DFT results

r2SCAN gives CaTl₂Pb (P3₁21) a volume of 28.7 Å³/atom.